Simulation summary

Within r2SCAN, CaFe2O4-type MgAl<sub>2</sub>O<sub>4</sub> is found to have an elastic compliance constant s<sub>11</sub> at T = 0 K of 3.46 1/TPa, an elastic compliance constant s<sub>22</sub> at T = 0 K of 2.11 1/TPa, an elastic compliance constant s<sub>33</sub> at T = 0 K of 2.66 1/TPa, an elastic compliance constant s<sub>12</sub> at T = 0 K of -0.48 1/TPa, an elastic compliance constant s<sub>13</sub> at T = 0 K of -1.06 1/TPa and an elastic compliance constant s<sub>23</sub> at T = 0 K of -0.17 1/TPa. Within r2SCAN, SrAgAs [P6<sub>3</sub>/mmc] is found to have a combined compliance S11 + S12 (0 K) of 6.31 1/TPa, an elastic compliance constant s<sub>13</sub> at T = 0 K of -2.16 1/TPa and an elastic compliance constant s<sub>33</sub> at T = 0 K of 15.6 1/TPa. Within r2SCAN, ZnGaAlO<sub>4</sub> [Imma] is found to have an elastic compliance constant s<sub>11</sub> at T = 0 K of 3.80 1/TPa, an elastic compliance constant s<sub>22</sub> at T = 0 K of 3.84 1/TPa, an elastic compliance constant s<sub>33</sub> at T = 0 K of 5.96 1/TPa, an elastic compliance constant s<sub>12</sub> at T = 0 K of 0.02 1/TPa, an elastic compliance constant s<sub>13</sub> at T = 0 K of -2.04 1/TPa and an elastic compliance constant s<sub>23</sub> at T = 0 K of -2.26 1/TPa. YNi<sub>4</sub>As<sub>2</sub> [P4<sub>2</sub>/mnm] was studied in r2SCAN, where its combined compliance S11 + S12 (0 K) equals 4.52 1/TPa, its elastic compliance constant s<sub>13</sub> at T = 0 K equals -2.12 1/TPa and its elastic compliance constant s<sub>33</sub> at T = 0 K equals 5.88 1/TPa. Within r2SCAN, Zn4InGaO7 [P63/mmc] is found to have a combined compliance S11 + S12 (0 K) of 3.67 1/TPa, an elastic compliance constant s<sub>13</sub> at T = 0 K of -1.59 1/TPa and an elastic compliance constant s<sub>33</sub> at T = 0 K of 5.25 1/TPa.